1. niobium silicide (Nb5Si4) [P6_3/mcm], As_Si defect (8-fold site), on 1 of 16 sublattice sites: PET-OMat-S (machine-learned potential) substitutional energy 0.6 eV
2. Sr2Cu(BO3)2 [C2/m]: r2SCAN effective mass of electrons 5.10 m₀
3. cesium calcium indium bromide (Cs4Ca3InBr12) [Im-3m]: r²SCAN+rVV10 net spin moment 0.0 μ_B/atom
4. ZnGa2STe2Se [P1], (100)-plane biaxial strain: +1.6%, cell clamped out of plane: PBEsol lowest zone-centre optic mode frequency (negative when imaginary) 63.98 cm^-1
5. C7H7ClN2O3 [C2/c]: r²SCAN+rVV10 calculated minimum vertical gap between the valence and conduction bands 2.12 eV
6. rubidium calcium plutonium oxide (Rb4CaPu3O12) [Im-3m]: r2SCAN m*_DOS (electrons) 11 m₀, effective DOS Nc (T = 300 K) 8.6e+20 cm⁻³, ΔE to next CB (same spin) 0.00 eV, exchange splitting between the conduction band minima of the two spin channels 1.10 eV, hole effective mass mh* 1.3 m₀, hole DOS effective mass 1.2 m₀
7. ordered GeTe0.5S0.5 [P2_1/m], (10-1) surface plane, Ge-terminated, with S beneath, from the bulk band edges: HSE06 surface electron affinity 3.6 eV
8. strontium aluminum nitride (Sr3Al3N5) [P-1], (-111) surface plane: r2SCAN surface energy per unit area 1.2 J/m²
9. C14H8Cl5O3PS [P-1]: r²SCAN+rVV10 valence-band hole effective mass at an angle of 15° to a 2.1 m₀, effective mass of holes at 20° to the ac-plane normal 7.1 m₀
10. strontium palladium tin silicide (SrPdSnSi2) [I4mm]: r2SCAN unscreened plasma frequency 5.25 eV, rms electron group velocity at EF 8.27 ×10⁵ m/s, interconnect figure of merit ρλ 15.6 ×10⁻¹⁶ Ω m², smallest intraband plasma frequency 4.06 eV, highest plasma frequency ωp in any direction 5.75 eV, product of resistivity and electron mean free path along the most favourable axis 13.4 ×10⁻¹⁶ Ω m²
11. B2 DyZn: r2SCAN mean Bader charge on dysprosium atoms 1.32 e, mean Bader charge on zinc atoms -1.32 e
12. Zr(SeO4)2 [Pnma]: r2SCAN Zr 4d PDOS per atom integrated over occupied states 1.7, Zr 4d-band center vs. VBM (occupied states) -4.20 eV, Se 4p PDOS per atom integrated over occupied states 1.4, Se 4p-band center vs. VBM (occupied states) -5.71 eV, O 2p PDOS per atom integrated over occupied states 4.9, O 2p-band center vs. VBM (occupied states) -2.47 eV
13. zinc beryllium oxide (ZnBeO2) [Pna2_1]: r2SCAN bulk modulus B0 183 GPa
14. Pb3Sn2SeTe4 [I4mm], +2.4% axial strain in the [100] direction: r2SCAN lowest zone-centre optic mode frequency (negative when imaginary) -54.02 cm^-1
15. AgGaP2Se6 [Pbca]: r²SCAN with spin–orbit coupling valence-band spin splitting 0.00 meV, spin-splitting parameter α of the valence band 0.00 eV Å, energy separation of the spin-split conduction bands 0.00 meV, spin-splitting parameter α of the conduction band 0.00 eV Å
16. YHfAl intermetallic [P4/nmm]: r2SCAN N_4d(EF) of Y in states/(eV·Y atom) 0.93, N_5d(EF) of Hf in states/(eV·Hf atom) 0.99, N_3p(EF) of Al in states/(eV·Al atom) 0.43
17. ZnMo2O7 [P21], electrons: HSE06 with spin–orbit coupling Seebeck coefficient at 600 K and a carrier concentration of 1e+18 cm⁻³ -787 μV K⁻¹, Seebeck coefficient at 600 K and a carrier concentration of 1e+19 cm⁻³ -588 μV K⁻¹, Seebeck coefficient at 600 K and a carrier concentration of 1e+20 cm⁻³ -390 μV K⁻¹, Seebeck coefficient at 600 K and a carrier concentration of 1e+21 cm⁻³ -192 μV K⁻¹
18. CdCr2Se3S [Imm2]: HSE06 calculated Eg 1.3 eV
19. Ti3NbIn intermetallic [Cmcm]: r2SCAN Ti 3d PDOS per atom integrated over occupied states 2.9, titanium 3d band centre (filled states only, Fermi level at zero) -1.28 eV, Nb 4d PDOS per atom integrated over occupied states 4.5, niobium 4d band centre (filled states only, Fermi level at zero) -1.58 eV, In 5s PDOS per atom integrated over occupied states 1.2, indium 5s band centre (filled states only, Fermi level at zero) -6.21 eV
20. scandium mercury oxide (Sc2Hg2O) [Fd-3m], (110) surface plane: PBEsol surface energy per unit area 1.0 J/m²
21. calcium indium nitride (Ca2InN) [Cmcm], temperature: 1000: PET-MAD corrected by r²SCAN, by classical dynamics mean linear thermal expansion coefficient from 300 to 1000 K by molecular dynamics with a DFT-corrected potential 18.3 ppm/°C
22. 9R-zinc sulfide [R3m]: r²SCAN with spin–orbit coupling spin-orbit splitting energy Δ0 of the valence band 0.055 eV, valence-band spin splitting 0.00 meV, energy separation of the spin-split conduction bands 0.00 meV
23. Ca3Pt3Ge [C2/m]: r2SCAN Fermi-level density of states 0.39 per eV per atom
24. BaCoGa6 [P4/mmm], at 5 GPa: PBEsol average volume per atom 18 Å³ per atom